Computed values

According to r2SCAN+rVV10, NaCu4Cd8 in I4/mmm has a magnetic moment per atom of 0.0 Bohr magnetons per atom. At the optB88-vdW level, trigonal VSeTe in P3m1, #156 shows a magnetic moment per atom of 0.3 Bohr magnetons per atom. According to DFT-r2SCAN, Mn2Pd3Pt in Cmmm has a magnetic moment per atom of 0.0 Bohr magnetons per atom. According to DFT-r2SCAN, RuO(PO4) in C2/c has a magnetic moment per atom of 0.0 Bohr magnetons per atom. At the DFT-r2SCAN level, tetragonal Cu₃SiTe₄ in I-42m, #121 shows a magnetic moment per atom of 0.0 Bohr magnetons per atom. According to DFT-r2SCAN, Bh-ordered CoPt has a magnetic moment per atom of 1.2 Bohr magnetons per atom. In the lab, CoPt (tetragonal, P4/mmm) shows a saturation moment per atom of 1.18 μB (low temperature). According to r2SCAN+rVV10, hexagonal BaCu in P6₃/mmc, #194 has a magnetic moment per atom of 0.0 Bohr magnetons per atom. At the DFT-r2SCAN level, trigonal ordered Hf₀.₅Zr₁.₅N in P-3m1, #164 shows a magnetic moment per atom of 0.1 Bohr magnetons per atom. According to r2SCAN+rVV10, monoclinic InNpI₄ in C2/c, #15 has a magnetic moment per atom of 0.7 Bohr magnetons per atom. At the DFT-r2SCAN level, Co2UN2 in P4mm (remark: the magnetic order is undecided) shows a magnetic moment per atom of 0.6 Bohr magnetons per atom. According to r2SCAN+rVV10, layered LiMoO₂ in R-3m, #166 has a magnetic moment per atom of 0.0 Bohr magnetons per atom. According to DFT-r2SCAN, Ta5VCo10 in Immm (+3% biaxial strain in the (001) plane) (remark: doubtful: it relaxed to a cell whose proportions differ from the given one's by over 8%) has a magnetic moment per atom of 0.6 Bohr magnetons per atom.